First-principles data

HSE06 run on zinc-blende GaP in F-43m, Si on Ga's site finished: μ_spin(q = +1) = 0 Bohr magnetons
HSE06 run on cubic aluminum arsenide, C_As-Si_Al associate finished: μ_spin(q = 0) = 0 Bohr magnetons
HSE06 run on α-Al2O3 in R-3c, Zn on Al's site next to a vacancy of Al (remark: Zn_Al–v_Al can rearrange into a lower defect; another spin is within 0.1 eV) finished: μ_spin(q = -1) = 3 Bohr magnetons
HSE06 run on monoclinic InGaZnO4 (IGZO) in P2/m, Li_Zn-V_Ga associate, ordered alloy structure (remark: Li_Zn–v_Ga(-4) can rearrange into a lower defect; Li_Zn–v_Ga(-4) may not be converged; Li_Zn–v_Ga can rearrange into a lower defect) finished: μ_spin(q = -4) = 0 Bohr magnetons
HSE06 run on anatase titanium dioxide, F_O-V_Ti associate (remark: the host may rearrange around F_O–v_Ti(+1)) finished: μ_spin(q = +1) = 2 Bohr magnetons
HSE06 run on zircon-type hafnium silicate, P_Si-V_Hf associate (remark: P_Si–v_Hf(-5) may not be converged; P_Si–v_Hf can rearrange into a lower defect) finished: μ_spin(q = -5) = 0 Bohr magnetons
HSE06 run on beta-Si3N4 in P63/m, vacancy of Si next to interstitial O (remark: the host may rearrange around v_Si–O_i(-6); v_Si–O_i(-6) may not be converged; v_Si–O_i can rearrange into a lower defect) finished: μ_spin(q = -6) = 0 Bohr magnetons
HSE06 run on hexagonal boron nitride, C_B-V_N associate (remark: C_B–v_N can rearrange into a lower defect) finished: μ_spin(q = +2) = 0 Bohr magnetons, μ_spin(q = +1) = 1 Bohr magnetons, μ_spin(q = 0) = 0 Bohr magnetons, μ_spin(q = -2) = 0 Bohr magnetons
HSE06 run on monoclinic zirconia, C_O-Ge_Zr associate finished: μ_spin(q = +4) = 0 Bohr magnetons, μ_spin(q = +2) = 0 Bohr magnetons, μ_spin(q = -2) = 0 Bohr magnetons
HSE06 run on ordered Hf0.5Zr0.5O2 in Pc, V_Hf-V_O associate, ordered alloy structure (remark: the host may rearrange around v_Hf–v_O(0)) finished: μ_spin(q = 0) = 0 Bohr magnetons
HSE06 run on cassiterite (tin dioxide), N_O-V_O associate (remark: N_O–v_O(+6) may not be converged; the host may rearrange around N_O–v_O(+6)) finished: μ_spin(q = +6) = 1 Bohr magnetons
HSE06 run on 4H-silicon carbide, Ge_Si-Sc_Si associate finished: μ_spin(q = 0) = 1 Bohr magnetons, μ_spin(q = -1) = 0 Bohr magnetons
HSE06 run on α-tin monoxide, F_O-H_i associate finished: μ_spin(q = +2) = 0 Bohr magnetons, μ_spin(q = 0) = 0 Bohr magnetons
HSE06 run on α-quartz germanium dioxide, point defect F_O finished: μ_spin(q = +1) = 0 Bohr magnetons, μ_spin(q = -1) = 0 Bohr magnetons
HSE06 run on hexagonal gallium nitride, Ca_Ga-H_i associate finished: μ_spin(q = +1) = 1 Bohr magnetons, μ_spin(q = 0) = 0 Bohr magnetons
HSE06 run on diamond cubic silicon in Fd-3m, point defect Ge_Si finished: μ_spin(q = 0) = 0 Bohr magnetons